LuNi₂Ge₂ (I4/mmm) by RPA on RPBE's orbitals, for r²SCAN+rVV10's lowest face => γ_RPA 1.36 J/m^2